{"compound": "Sn₂InBaBr₈", "space_group": "P2/m", "method": "r²SCAN+rVV10", "E_f [eV/atom]": -1.17}
{"compound": "ordered CaSn₀.₅Ge₀.₅Te₂", "space_group": "P2/m", "method": "r²SCAN with spin–orbit coupling", "hole-band spin splitting [meV]": 0.00, "valence-band linear Rashba/Dresselhaus spin-splitting coefficient [eV Å]": 0.00, "spin-splitting energy ΔE (CB) [meV]": 0.00, "spin-splitting strength α in the conduction band [eV Å]": 0.00}
{"compound": "Zn₂TeSe", "space_group": "Cm", "method": "r²SCAN+rVV10 and r²SCAN", "centre of the most intense infrared absorption band [cm^-1]": 195, "maximum IR mode intensity [km/mol]": 140, "total IR intensity [km/mol]": 635, "frequency of the highest polar LO mode [cm^-1]": 236}
{"compound": "La3Pd4", "space_group": "Cmcm", "method": "r2SCAN", "ratio of absorption cross-section to particle volume for a small sphere suspended in water at wavelengths of 400 to 700 nm [μm²/μm³]": 18, "ratio of absorption cross-section to particle volume for a small sphere suspended in water at wavelengths of 700 to 1350 nm [μm²/μm³]": 6.2}
{"compound": "PuSrH₂Cl₈", "space_group": "C2/m", "method": "r²SCAN+rVV10", "centre of gravity of the occupied Cl 3p states with respect to the top of the valence band [eV]": -1.93}
{"compound": "iodine trichloride", "space_group": "P1̄", "method": "r²SCAN+rVV10", "calculated VBM–CBM gap [eV]": 1.75}
{"compound": "rubidium tetrachlorogallate", "space_group": "Pnma", "system": "conduction electrons", "method": "HSE06 with spin–orbit coupling", "Seebeck coefficient at 900 K and a carrier concentration of 1e+18 cm⁻³ [μV/K]": -566, "Seebeck coefficient at 900 K and a carrier concentration of 1e+19 cm⁻³ [μV/K]": -370, "Seebeck coefficient at 900 K and a carrier concentration of 1e+20 cm⁻³ [μV/K]": -188, "Seebeck coefficient at 900 K and a carrier concentration of 1e+21 cm⁻³ [μV/K]": -69}
{"compound": "Cr(110) on LaAlO3(11−20) (rhombohedral perovskite structure)", "method": "r²SCAN+rVV10", "remark": "this method failed a lab check: a work of adhesion's change between two substrates", "interface separation energy [J/m2]": 1.89, "work of adhesion W_ad (at most 2γ_metal) [J/m2]": 1.89, "contact angle [°]": 113}